Computed values

## Al$_3$B$_3$N$_4$As$_2$ (P3m1, #156)
PBEsol results
conventional cell volume: 129.8 Å³
number of atoms in the cell: 12